Computed values

r²SCAN + spin-orbit coupling run on SrWN3 in P1 (remark: The undoped crystal's own electrons and holes change the coefficient by 10 μV/K or more up to 10¹⁸ per cm³ at 900 K, and the second set's often at heavier doping and lower temperature too. Those values hang on the gap, and on giving electrons and holes the same relaxation time. r2SCAN usually makes a gap too narrow. HSE06 gives these bands a gap of 1.92 eV) finished: ratio of electrical conductivity to relaxation time along the highest-conductivity axis at 600 K without doping = 0.00013 ×10¹⁸ per Ω m s, ratio of electrical conductivity to relaxation time along the highest-conductivity axis at 900 K without doping = 0.014 ×10¹⁸ per Ω m s, electrical conductivity divided by relaxation time (undoped, second-best conducting axis, 600 K) = 6.2e-05 ×10¹⁸ per Ω m s, electrical conductivity divided by relaxation time (undoped, second-best conducting axis, 900 K) = 0.0054 ×10¹⁸ per Ω m s, σ_3/τ (undoped, 600 K) = 3.5e-06 ×10¹⁸ per Ω m s, σ_3/τ (undoped, 900 K) = 0.00041 ×10¹⁸ per Ω m s
r²SCAN + spin-orbit coupling run on magnesium zinc nitride Mg2ZnN2 in I4/mmm (remark: The undoped crystal's own electrons and holes change the coefficient by 10 μV/K or more up to 10¹⁸ per cm³ at 600 K and up to 10¹⁹ at 900 K, and the second set's often at heavier doping and lower temperature too. Those values, of which some even have their sign reversed, hang on the gap, and on giving electrons and holes the same relaxation time. r2SCAN usually makes a gap too narrow. HSE06 gives these bands a gap of 1.33 eV) finished: undoped electrical conductivity over relaxation time along the a axis at 600 K = 0.019 ×10¹⁸ per Ω m s, undoped electrical conductivity over relaxation time along the a axis at 900 K = 0.36 ×10¹⁸ per Ω m s, conductivity-to-relaxation-time ratio (undoped, c direction, 600 K) = 0.016 ×10¹⁸ per Ω m s, conductivity-to-relaxation-time ratio (undoped, c direction, 900 K) = 0.29 ×10¹⁸ per Ω m s
HSE06 + spin-orbit coupling run on Rb2SiAs2 in Ibam finished: intrinsic conductivity per unit relaxation time (σ/τ) at T = 900 K = 0.00021 ×10¹⁸ per Ω m s
r²SCAN + spin-orbit coupling run on TlLuTe2 in R-3m (remark: The undoped crystal's own electrons and holes change the coefficient by 10 μV/K or more up to 10¹⁸ per cm³ at 900 K, and the second set's often at heavier doping and lower temperature too. Those values hang on the gap, and on giving electrons and holes the same relaxation time. r2SCAN usually makes a gap too narrow. HSE06 gives these bands a gap of 0.79 eV) finished: intrinsic conductivity per unit relaxation time (σ/τ) at T = 600 K = 0.018 ×10¹⁸ per Ω m s, intrinsic conductivity per unit relaxation time (σ/τ) at T = 900 K = 0.23 ×10¹⁸ per Ω m s
HSE06 + spin-orbit coupling run on lead sulfide PbS in Cmcm finished: undoped electrical conductivity over relaxation time along the a axis at 600 K = 3.1e-05 ×10¹⁸ per Ω m s, undoped electrical conductivity over relaxation time along the a axis at 900 K = 0.0045 ×10¹⁸ per Ω m s, intrinsic electrical conductivity in the b direction divided by the relaxation time at 900 K = 0.0039 ×10¹⁸ per Ω m s, conductivity-to-relaxation-time ratio (undoped, c direction, 600 K) = 3.1e-05 ×10¹⁸ per Ω m s, conductivity-to-relaxation-time ratio (undoped, c direction, 900 K) = 0.0044 ×10¹⁸ per Ω m s
r²SCAN + spin-orbit coupling run on barium sulfide BaS3 in P-421m finished: undoped electrical conductivity over relaxation time along the a axis at 900 K = 0.00021 ×10¹⁸ per Ω m s, conductivity-to-relaxation-time ratio (undoped, c direction, 900 K) = 0.00011 ×10¹⁸ per Ω m s
HSE06 + spin-orbit coupling run on thorium aluminum carbide ThAl4C4 in I4/m finished: intrinsic conductivity per unit relaxation time (σ/τ) at T = 300 K = 0.0028 ×10¹⁸ per Ω m s, intrinsic conductivity per unit relaxation time (σ/τ) at T = 600 K = 0.25 ×10¹⁸ per Ω m s, intrinsic conductivity per unit relaxation time (σ/τ) at T = 900 K = 1.5 ×10¹⁸ per Ω m s
r²SCAN + spin-orbit coupling run on CuInTeS in Cc (remark: The undoped crystal's own electrons and holes change the coefficient by 10 μV/K or more up to 10¹⁸ per cm³ at 600 K and up to 10¹⁹ at 900 K, and the second set's often at heavier doping and lower temperature too. Those values, of which some even have their sign reversed, hang on the gap, and on giving electrons and holes the same relaxation time. r2SCAN usually makes a gap too narrow. HSE06 gives these bands a gap of 1.00 eV) finished: σ_3/τ (undoped, 300 K) = 0.00026 ×10¹⁸ per Ω m s, σ_3/τ (undoped, 600 K) = 0.050 ×10¹⁸ per Ω m s, σ_3/τ (undoped, 900 K) = 0.36 ×10¹⁸ per Ω m s
r²SCAN + spin-orbit coupling run on calcium copper oxide CaCu2O4 in Pmna (remark: The undoped crystal's own electrons and holes change the coefficient by 10 μV/K or more up to 10¹⁹ per cm³ at 900 K, and the second set's often at heavier doping and lower temperature too. Those values, of which some even have their sign reversed, hang on the gap, and on giving electrons and holes the same relaxation time. r2SCAN usually makes a gap too narrow) finished: intrinsic conductivity per unit relaxation time (σ/τ) at T = 600 K = 0.00029 ×10¹⁸ per Ω m s, intrinsic conductivity per unit relaxation time (σ/τ) at T = 900 K = 0.020 ×10¹⁸ per Ω m s
HSE06 + spin-orbit coupling run on BiSiTe3 in P-31m finished: intrinsic conductivity per unit relaxation time (σ/τ) at T = 300 K = 0.00099 ×10¹⁸ per Ω m s, intrinsic conductivity per unit relaxation time (σ/τ) at T = 600 K = 0.080 ×10¹⁸ per Ω m s, intrinsic conductivity per unit relaxation time (σ/τ) at T = 900 K = 0.47 ×10¹⁸ per Ω m s
HSE06 + spin-orbit coupling run on SrCaSn in Pnma finished: undoped electrical conductivity over relaxation time along the a axis at 300 K = 7.6e-06 ×10¹⁸ per Ω m s, undoped electrical conductivity over relaxation time along the a axis at 600 K = 0.0098 ×10¹⁸ per Ω m s, undoped electrical conductivity over relaxation time along the a axis at 900 K = 0.14 ×10¹⁸ per Ω m s, intrinsic electrical conductivity in the b direction divided by the relaxation time at 300 K = 1.1e-05 ×10¹⁸ per Ω m s, intrinsic electrical conductivity in the b direction divided by the relaxation time at 600 K = 0.015 ×10¹⁸ per Ω m s, intrinsic electrical conductivity in the b direction divided by the relaxation time at 900 K = 0.21 ×10¹⁸ per Ω m s
HSE06 + spin-orbit coupling run on YNbPt2Sn2 in Pmn21 finished: undoped electrical conductivity over relaxation time along the a axis at 600 K = 0.0013 ×10¹⁸ per Ω m s, undoped electrical conductivity over relaxation time along the a axis at 900 K = 0.046 ×10¹⁸ per Ω m s, intrinsic electrical conductivity in the b direction divided by the relaxation time at 600 K = 0.00023 ×10¹⁸ per Ω m s, intrinsic electrical conductivity in the b direction divided by the relaxation time at 900 K = 0.0077 ×10¹⁸ per Ω m s, conductivity-to-relaxation-time ratio (undoped, c direction, 600 K) = 0.00093 ×10¹⁸ per Ω m s, conductivity-to-relaxation-time ratio (undoped, c direction, 900 K) = 0.034 ×10¹⁸ per Ω m s
r²SCAN + spin-orbit coupling run on AuAsS in Pca21 (remark: The undoped crystal's own electrons and holes change the coefficient by 10 μV/K or more up to 10¹⁸ per cm³ at 600 K and up to 10¹⁹ at 900 K, and the second set's often at heavier doping and lower temperature too. Those values hang on the gap, and on giving electrons and holes the same relaxation time. r2SCAN usually makes a gap too narrow. HSE06 gives these bands a gap of 0.84 eV) finished: undoped electrical conductivity over relaxation time along the a axis at 300 K = 0.00012 ×10¹⁸ per Ω m s, undoped electrical conductivity over relaxation time along the a axis at 600 K = 0.056 ×10¹⁸ per Ω m s, undoped electrical conductivity over relaxation time along the a axis at 900 K = 0.56 ×10¹⁸ per Ω m s, intrinsic electrical conductivity in the b direction divided by the relaxation time at 300 K = 7.6e-05 ×10¹⁸ per Ω m s, intrinsic electrical conductivity in the b direction divided by the relaxation time at 600 K = 0.039 ×10¹⁸ per Ω m s, intrinsic electrical conductivity in the b direction divided by the relaxation time at 900 K = 0.41 ×10¹⁸ per Ω m s
r²SCAN + spin-orbit coupling run on cesium cerium chloride Cs2CeCl6 in P-3m1 finished: intrinsic conductivity per unit relaxation time (σ/τ) at T = 900 K = 0.00014 ×10¹⁸ per Ω m s
r²SCAN + spin-orbit coupling run on calcium titanium sulfide CaTiS3 in Pnma (remark: The undoped crystal's own electrons and holes change the coefficient by 10 μV/K or more up to 10¹⁸ per cm³ at 600 K and up to 10¹⁹ at 900 K, and the second set's often at heavier doping and lower temperature too. Those values, of which some even have their sign reversed, hang on the gap, and on giving electrons and holes the same relaxation time. r2SCAN usually makes a gap too narrow. HSE06 gives these bands a gap of 1.00 eV) finished: undoped electrical conductivity over relaxation time along the a axis at 300 K = 6.9e-05 ×10¹⁸ per Ω m s, undoped electrical conductivity over relaxation time along the a axis at 600 K = 0.040 ×10¹⁸ per Ω m s, undoped electrical conductivity over relaxation time along the a axis at 900 K = 0.46 ×10¹⁸ per Ω m s, intrinsic electrical conductivity in the b direction divided by the relaxation time at 300 K = 0.00012 ×10¹⁸ per Ω m s, intrinsic electrical conductivity in the b direction divided by the relaxation time at 600 K = 0.057 ×10¹⁸ per Ω m s, intrinsic electrical conductivity in the b direction divided by the relaxation time at 900 K = 0.56 ×10¹⁸ per Ω m s
r²SCAN + spin-orbit coupling run on Ba3Bi2TeO9 in P-3c1 finished: undoped electrical conductivity over relaxation time along the a axis at 900 K = 0.00017 ×10¹⁸ per Ω m s, conductivity-to-relaxation-time ratio (undoped, c direction, 900 K) = 0.00012 ×10¹⁸ per Ω m s
r²SCAN + spin-orbit coupling run on epsilon-Ag2V4O11 (remark: The undoped crystal's own electrons and holes change the coefficient by 10 μV/K or more up to 10¹⁸ per cm³ at 600 K and up to 10²⁰ at 900 K, and the second set's often at heavier doping and lower temperature too. Those values, of which some even have their sign reversed, hang on the gap, and on giving electrons and holes the same relaxation time. r2SCAN usually makes a gap too narrow. HSE06 gives these bands a gap of 1.87 eV) finished: intrinsic conductivity per unit relaxation time (σ/τ) at T = 600 K = 0.0067 ×10¹⁸ per Ω m s, intrinsic conductivity per unit relaxation time (σ/τ) at T = 900 K = 0.12 ×10¹⁸ per Ω m s
r²SCAN + spin-orbit coupling run on barium lanthanum indium sulfide BaLa2In2S7 in Pbam finished: intrinsic conductivity per unit relaxation time (σ/τ) at T = 900 K = 9.7e-05 ×10¹⁸ per Ω m s
r²SCAN + spin-orbit coupling run on Pd2GeO6 in C2/m finished: ratio of electrical conductivity to relaxation time along the highest-conductivity axis at 900 K without doping = 0.0013 ×10¹⁸ per Ω m s, electrical conductivity divided by relaxation time (undoped, second-best conducting axis, 900 K) = 0.00076 ×10¹⁸ per Ω m s, σ_3/τ (undoped, 900 K) = 0.00051 ×10¹⁸ per Ω m s
r²SCAN + spin-orbit coupling run on LaPdScSe3 in P21/m (remark: The undoped crystal's own electrons and holes change the coefficient by 10 μV/K or more up to 10²⁰ per cm³ at 300 K, up to 10²⁰ at 600 K and up to 10²⁰ at 900 K, and the second set's often at heavier doping and lower temperature too. Those values, of which some even have their sign reversed, hang on the overlap, and on giving electrons and holes the same relaxation time. r2SCAN can close a real gap. HSE06 gives these bands a gap of 0.21 eV) finished: intrinsic conductivity per unit relaxation time (σ/τ) at T = 300 K = 3.1 ×10¹⁸ per Ω m s, intrinsic conductivity per unit relaxation time (σ/τ) at T = 600 K = 5.4 ×10¹⁸ per Ω m s, intrinsic conductivity per unit relaxation time (σ/τ) at T = 900 K = 8.0 ×10¹⁸ per Ω m s
r²SCAN + spin-orbit coupling run on Zn2TeSe in P-4m2 finished: undoped electrical conductivity over relaxation time along the a axis at 900 K = 0.0012 ×10¹⁸ per Ω m s, conductivity-to-relaxation-time ratio (undoped, c direction, 900 K) = 0.0012 ×10¹⁸ per Ω m s
r²SCAN + spin-orbit coupling run on AuGeP in C2 (remark: The undoped crystal's own electrons and holes change the coefficient by 10 μV/K or more up to 10¹⁸ per cm³ at 600 K and up to 10¹⁹ at 900 K, and the second set's often at heavier doping and lower temperature too. Those values hang on the gap, and on giving electrons and holes the same relaxation time. r2SCAN usually makes a gap too narrow. HSE06 gives these bands a gap of 0.57 eV) finished: σ_3/τ (undoped, 300 K) = 0.00049 ×10¹⁸ per Ω m s, σ_3/τ (undoped, 600 K) = 0.079 ×10¹⁸ per Ω m s, σ_3/τ (undoped, 900 K) = 0.71 ×10¹⁸ per Ω m s
r²SCAN + spin-orbit coupling run on potassium copper selenide KCu3Se2 in C2/m (remark: The undoped crystal's own electrons and holes change the coefficient by 10 μV/K or more up to 10¹⁹ per cm³ at 600 K and up to 10²⁰ at 900 K, and the second set's often at heavier doping and lower temperature too. Those values, of which some even have their sign reversed, hang on the gap, and on giving electrons and holes the same relaxation time. r2SCAN usually makes a gap too narrow. HSE06 gives these bands a gap of 1.02 eV) finished: ratio of electrical conductivity to relaxation time along the highest-conductivity axis at 300 K without doping = 0.0021 ×10¹⁸ per Ω m s, ratio of electrical conductivity to relaxation time along the highest-conductivity axis at 600 K without doping = 0.18 ×10¹⁸ per Ω m s, ratio of electrical conductivity to relaxation time along the highest-conductivity axis at 900 K without doping = 1.0 ×10¹⁸ per Ω m s, electrical conductivity divided by relaxation time (undoped, second-best conducting axis, 300 K) = 0.0016 ×10¹⁸ per Ω m s, electrical conductivity divided by relaxation time (undoped, second-best conducting axis, 600 K) = 0.17 ×10¹⁸ per Ω m s, electrical conductivity divided by relaxation time (undoped, second-best conducting axis, 900 K) = 0.94 ×10¹⁸ per Ω m s
r²SCAN + spin-orbit coupling run on Rh2TeO6 in P42/mnm (remark: The undoped crystal's own electrons and holes change the coefficient by 10 μV/K or more up to 10²⁰ per cm³ at 300 K, up to 10²¹ at 600 K and up to 10²¹ at 900 K, and the second set's often at heavier doping and lower temperature too. Those values, of which some even have their sign reversed, hang on the gap, and on giving electrons and holes the same relaxation time. r2SCAN usually makes a gap too narrow. HSE06 gives these bands a gap of 1.50 eV) finished: intrinsic conductivity per unit relaxation time (σ/τ) at T = 300 K = 1.0 ×10¹⁸ per Ω m s, intrinsic conductivity per unit relaxation time (σ/τ) at T = 600 K = 7.1 ×10¹⁸ per Ω m s, intrinsic conductivity per unit relaxation time (σ/τ) at T = 900 K = 16 ×10¹⁸ per Ω m s
HSE06 + spin-orbit coupling run on copper indium aluminum telluride Cu2InAlTe4 in I-42m finished: intrinsic conductivity per unit relaxation time (σ/τ) at T = 600 K = 0.00034 ×10¹⁸ per Ω m s, intrinsic conductivity per unit relaxation time (σ/τ) at T = 900 K = 0.016 ×10¹⁸ per Ω m s
r²SCAN + spin-orbit coupling run on Ru2SbAs3 in Pm (remark: The undoped crystal's own electrons and holes change the coefficient by 10 μV/K or more up to 10¹⁹ per cm³ at 600 K and up to 10²⁰ at 900 K, and the second set's often at heavier doping and lower temperature too. Those values hang on the gap, and on giving electrons and holes the same relaxation time. r2SCAN usually makes a gap too narrow. HSE06 gives these bands a gap of 0.64 eV) finished: σ_3/τ (undoped, 300 K) = 0.0054 ×10¹⁸ per Ω m s, σ_3/τ (undoped, 600 K) = 0.40 ×10¹⁸ per Ω m s, σ_3/τ (undoped, 900 K) = 2.3 ×10¹⁸ per Ω m s
HSE06 + spin-orbit coupling run on thorium selenide ThSe2 in Pnma finished: intrinsic conductivity per unit relaxation time (σ/τ) at T = 600 K = 0.00015 ×10¹⁸ per Ω m s, intrinsic conductivity per unit relaxation time (σ/τ) at T = 900 K = 0.0086 ×10¹⁸ per Ω m s
HSE06 + spin-orbit coupling run on AgAuTeSe3 in P21/m finished: intrinsic conductivity per unit relaxation time (σ/τ) at T = 300 K = 0.0053 ×10¹⁸ per Ω m s, intrinsic conductivity per unit relaxation time (σ/τ) at T = 600 K = 0.22 ×10¹⁸ per Ω m s, intrinsic conductivity per unit relaxation time (σ/τ) at T = 900 K = 1.1 ×10¹⁸ per Ω m s
r²SCAN + spin-orbit coupling run on WSe2 in P-6m2 (remark: The undoped crystal's own electrons and holes change the coefficient by 10 μV/K or more up to 10¹⁸ per cm³ at 900 K, and the second set's often at heavier doping and lower temperature too. Those values hang on the gap, and on giving electrons and holes the same relaxation time. r2SCAN usually makes a gap too narrow. HSE06 gives these bands a gap of 1.46 eV) finished: intrinsic conductivity per unit relaxation time (σ/τ) at T = 600 K = 0.00015 ×10¹⁸ per Ω m s, intrinsic conductivity per unit relaxation time (σ/τ) at T = 900 K = 0.011 ×10¹⁸ per Ω m s
r²SCAN + spin-orbit coupling run on bismuth scandium sulfide BiSc3S6 in P21/m finished: ratio of electrical conductivity to relaxation time along the highest-conductivity axis at 900 K without doping = 0.00067 ×10¹⁸ per Ω m s, electrical conductivity divided by relaxation time (undoped, second-best conducting axis, 900 K) = 0.00038 ×10¹⁸ per Ω m s, σ_3/τ (undoped, 900 K) = 0.00016 ×10¹⁸ per Ω m s
r²SCAN + spin-orbit coupling run on platinum tin sulfide PtSnS4 in P2/m (remark: The undoped crystal's own electrons and holes change the coefficient by 10 μV/K or more up to 10¹⁸ per cm³ at 900 K, and the second set's often at heavier doping and lower temperature too. Those values hang on the gap, and on giving electrons and holes the same relaxation time. r2SCAN usually makes a gap too narrow. HSE06 gives these bands a gap of 1.82 eV) finished: ratio of electrical conductivity to relaxation time along the highest-conductivity axis at 600 K without doping = 7.6e-05 ×10¹⁸ per Ω m s, ratio of electrical conductivity to relaxation time along the highest-conductivity axis at 900 K without doping = 0.0078 ×10¹⁸ per Ω m s, electrical conductivity divided by relaxation time (undoped, second-best conducting axis, 600 K) = 4.5e-05 ×10¹⁸ per Ω m s, electrical conductivity divided by relaxation time (undoped, second-best conducting axis, 900 K) = 0.0059 ×10¹⁸ per Ω m s, σ_3/τ (undoped, 600 K) = 4.5e-05 ×10¹⁸ per Ω m s, σ_3/τ (undoped, 900 K) = 0.0048 ×10¹⁸ per Ω m s
r²SCAN + spin-orbit coupling run on Ag2ZnSnTe3S in Cm (remark: The undoped crystal's own electrons and holes change the coefficient by 10 μV/K or more up to 10¹⁹ per cm³ at 300 K, up to 10²⁰ at 600 K and up to 10²⁰ at 900 K, and the second set's often at heavier doping and lower temperature too. Those values, of which some even have their sign reversed, hang on the gap, and on giving electrons and holes the same relaxation time. r2SCAN usually makes a gap too narrow. HSE06 gives these bands a gap of 0.39 eV) finished: intrinsic conductivity per unit relaxation time (σ/τ) at T = 300 K = 0.44 ×10¹⁸ per Ω m s, intrinsic conductivity per unit relaxation time (σ/τ) at T = 600 K = 1.8 ×10¹⁸ per Ω m s, intrinsic conductivity per unit relaxation time (σ/τ) at T = 900 K = 4.4 ×10¹⁸ per Ω m s